Calculated properties

1. ZrHfCN (P4/mmm): MACE-MPA-0 (machine-learned potential) volume of the unit cell (Z = 1) 48.96 Å³
2. anti-ThCr2Si2-type Er2BiO2 (I4/mmm): TM unit cell volume 196.9 Å³, number of formula units Z 2
3. Rb4Zn3F10 (I4/mmm): r²SCAN+rVV10 cell volume V (Z = 2) 501.2 Å³
4. BaGa2GeTe5 (Pc): DFT-r2SCAN unit cell volume (Z = 2) 635.8 Å³, volume per atom 35.32 Å³
5. niobium arsenide (NbAs) (Fm-3m): WC unit cell volume 145.2 Å³, number of atoms in the cell 8
6. Pd4Au4Bi (I4/mmm): DFT-PBEsol volume of the unit cell 300.2 Å³, number of atoms in the cell 18
7. palmierite-type strontium orthovanadate: MACE-MPA-0 (machine-learned potential) cell volume V (hexagonal axes) 573.5 Å³, number of atoms in the cell 39
8. PdSnS (P2_13): DFT-PBE cell volume V 239.6 Å³, number of formula units Z 4